Computed values

[r2SCAN+DMFT at 600 K with a fixed double counting] Fe5ZnAl9 (I4), double counting: fixed, bands: r2scan, kelvin: 600: proportion of states on the magnetic ions at the poorer edge of the DMFT band gap, defined as 0 if the gap is absent or set by a broad band = 0.00 %
[DFT-r2SCAN] LiBiP2O7 (P2_1): formation energy from the elements = -2.23 eV atom⁻¹
[PBEsol+SOC] FeNi2Pd2Cu3 (P4mm): D(E) averaged from about 0.2 eV below to about 0.2 eV above EF = 0.483 states/eV per atom, largest on-site spin moment = 2.979 μ_B, maximum absolute m_orb over all atomic sites = 0.061 μ_B
[r2SCAN+rVV10 shifted to the HSE06 gap] C22H32N12O10Zn (P-1): static index of refraction (electronic only) = 1.76, ion-clamped dielectric constant = 3.09, real refractive index (589 nm) = 1.80, double refraction at long wavelengths = 0.418, birefringence at 589 nm = 0.475, Vd = 22
[DFT-PBEsol] ordered Ge0.25Sn0.75 (Pmmn): D(E) averaged from about 0.2 eV below to about 0.2 eV above EF = 0.064 states/eV per atom
[DFT-r2SCAN] TlNdMo2O8 (P4/nnc): F_vib(50 K) = 64 meV/atom, F_vib(100 K) = 60 meV/atom, F_vib(200 K) = 45 meV/atom, F_vib(298 K) = 23 meV/atom, F_vib(600 K) = -83 meV/atom, F_vib(1000 K) = -278 meV/atom
[DFT-PBEsol] InGaAlSb3 (P3m1) (remark: without LO-TO splitting): highest Γ-point phonon frequency = 312 cm-1
[DFT-r2SCAN] Ca3Al3NbSi2O14 (P321): calculated density = 3.49 g/cm³, formation energy ΔEcp relative to the most competing phases = 17 meV/atom, energy of cohesion = 6.42 eV atom⁻¹
[r2SCAN+rVV10 shifted to the HSE06 gap] Rb3K2CuAs2 (R-3m): theoretical absorption onset relative to the band gap = 0.69 eV, direct optical absorption onset E_onset at 10 μm⁻¹ = 2.65 eV, direct absorption coefficient at 589 nm = 0.82 per μm, maximum theoretical PV efficiency for a 0.5-micrometer-thick absorber (direct absorption only) = 14.7 %
[r2SCAN+U] Ni2Sc2O7 (Fd-3m), at 600 K: lattice thermal conductivity (kL) = 5.6 W m-1 K-1, lattice thermal conductivity κ_pure of isotopically pure material = 5.6 W m-1 K-1, κph with boundary scattering for 100 nm grains = 4.1 W m-1 K-1, lattice thermal diffusivity αL = 1.4 mm²/s, isochoric heat capacity Cv = 3.91 MJ/(m³ K), Cv-weighted anharmonic phonon linewidth as % of frequency = 4.6
[r2SCAN with HSE06 band edges] ZnTa2O6 (P42/mnm), Ta vacancy, in the growth that favours it most: defect formation enthalpy with the Fermi energy at midgap = 3.84 eV
[r2SCAN+rVV10] BaYAgTeSe2 (Cmcm): Vzz(Y) = 2.77 ×10²¹ V/m², ηQ(Y) = 0.34, Vzz(Te) = -10.0 ×10²¹ V/m², ηQ(Te) = 0.57, Vzz(Se) = 10.4 ×10²¹ V/m², ηQ(Se) = 0.36